DFT results

formula, symmetry, functional, result, experiment
C12H11IO4, P-1, r²SCAN+rVV10, E above hull 251 meV atom⁻¹; cohesion energy 4.93 eV/atom; D_calc 2.02 g/cm³; ΔHf (incl. SOC) -0.248 eV/atom, -
Mg-Sn-Bi compound Mg7Sn2Bi2, Cmmm, DFT-r2SCAN, E above hull 63 meV atom⁻¹; cohesion energy 2.32 eV/atom; D_calc 4.38 g/cm³; ΔHf (incl. SOC) -0.212 eV/atom, -
Au2CaGeSe2S2, C2, r²SCAN+rVV10, E above hull 89 meV atom⁻¹; cohesion energy 3.88 eV/atom; D_calc 6.17 g/cm³; ΔHf (incl. SOC) -0.683 eV/atom, -
CsBaMoF6, Imma, r²SCAN+U, E above hull 28 meV atom⁻¹; D_calc 4.38 g/cm³, -
InGeTe3, P-31m, r²SCAN+rVV10, E above hull 0.0 meV atom⁻¹; cohesion energy 3.11 eV/atom; D_calc 5.94 g/cm³; ΔHf (incl. SOC) -0.262 eV/atom, -
C4H3BrClN3, P2_1/c, r²SCAN+rVV10, E above hull 211 meV atom⁻¹; cohesion energy 4.66 eV/atom; D_calc 2.24 g/cm³, -
potassium uranium hafnium nitride (K2UHfN4), P2/m, DFT-r2SCAN, E above hull 0.0 meV atom⁻¹; cohesion energy 5.34 eV/atom; D_calc 7.23 g/cm³; ΔHf (incl. SOC) -1.281 eV/atom, -
Rb2AgCaI5, Cmc21, r²SCAN+rVV10, E above hull 2 meV atom⁻¹; cohesion energy 3.05 eV/atom; D_calc 4.42 g/cm³; ΔHf (incl. SOC) -1.440 eV/atom, -
chromium titanium oxide (Cr3Ti2O12), Pbcn, r²SCAN+U, E above hull 61 meV atom⁻¹; D_calc 2.90 g/cm³, -
α-quartz SiO2, P3221, DFT-r2SCAN, E above hull 0.0 meV atom⁻¹; cohesion energy 6.47 eV/atom; D_calc 2.63 g/cm³, "cohesive energy 6.41 eV per atom (α-quartz), density 2.65 g/cm³ (β-quartz (low-temperature, trigonal), 298 K)"
MgSbS2I, C2/m, r²SCAN+rVV10, E above hull 32 meV atom⁻¹; cohesion energy 3.32 eV/atom; D_calc 4.45 g/cm³; ΔHf (incl. SOC) -0.866 eV/atom, -
C11H12F2O4, C2, r²SCAN+rVV10, E above hull 261 meV atom⁻¹; cohesion energy 4.80 eV/atom; D_calc 1.61 g/cm³, -
Zn2Ge3O8, C2/m, DFT-r2SCAN, E above hull 34 meV atom⁻¹; cohesion energy 4.62 eV/atom; D_calc 5.88 g/cm³, "Zn2Ge3O8 (ordered spinel, P4332): density 5.72 g/cm³ (X-ray density)"
BiYbBa2Na3Sb2, Amm2, r²SCAN+rVV10, E above hull 29 meV atom⁻¹; cohesion energy 2.99 eV/atom; D_calc 5.46 g/cm³; ΔHf (incl. SOC) -0.950 eV/atom, -
BaAuNpO6, C2, DFT-r2SCAN, E above hull 162 meV atom⁻¹; cohesion energy 5.07 eV/atom; D_calc 7.09 g/cm³; ΔHf (incl. SOC) -2.133 eV/atom, -
potassium manganese tin iodide (KMnSnI5), C2/c, r²SCAN+U+rVV10, E above hull 58 meV atom⁻¹; D_calc 4.09 g/cm³; ΔHf (incl. SOC) -0.865 eV/atom, -